- Ca2Cu2AsSb in #38: optB88-vdW unit cell volume 267.2 Å³, number of atoms in the cell 12
- Cr2FeGaN in P4/mmm: r²SCAN unit cell volume (5 atoms) 60.40 Å³, volume per atom 12.08 Å³
- IrBr3 in #162: r2SCAN+rVV10 cell volume V 213.1 Å³, number of atoms in the cell 8
- Cd3ZnTeSe3 in #160: SevenNet-0 (machine-learned potential) unit cell volume (hexagonal axes, 24 atoms) 713.9 Å³
- Sr2PtRh3 in R-3m: PBEsol unit-cell volume (hexagonal axes, Z = 3) 335.6 Å³, volume per atom 18.64 Å³
- TlPmCdCl6 in #163: r2SCAN+rVV10 cell volume V (Z = 2) 557.5 Å³
- YInBr4 in #12: r2SCAN+rVV10 conventional cell volume 414.5 Å³, number of atoms in the cell 12, volume per atom 34.54 Å³
- TaBi2VO10 in #38: PBEsol volume of the conventional unit cell (Z = 2) 479.0 Å³, volume per atom 17.11 Å³
- K3InCl6 in #225: r²SCAN conventional cell volume 1272 Å³, number of atoms in the cell 40
- TaV2W3 in #38: r2SCAN+SOC unit cell volume (Z = 2) 184.2 Å³
- GeSi7C8 in P3m1: PBE conventional cell volume 172.4 Å³, number of formula units Z 1
- HfPtSi in #62: PET-OMAD-S (machine-learned potential) volume of the conventional unit cell (Z = 4) 189.4 Å³
- reidite (ZrSiO4) in #88: r2SCAN+rVV10 conventional cell volume 235.2 Å³, number of atoms in the cell 24
- La2Ir2AlGa2 in #8: MACE-MPA-0 (machine-learned potential) volume of the conventional unit cell (14 atoms) 291.8 Å³
- Sb2S3 in #12: PBE+D3(BJ) volume of the conventional unit cell (20 atoms) 476.4 Å³
- CaSnF6 in #163: r2SCAN+rVV10 unit cell volume 239.4 Å³, number of formula units Z 2